Task: estimate the r²SCAN result for RbNaPtH6 [P312].
Answer: energy separation ΔE to the next valence band 0.00 eV

Task: estimate the r2SCAN+rVV10 result for RbNdSiSe4 [P21/m].
Answer: energy separation ΔE to the next valence band 0.13 eV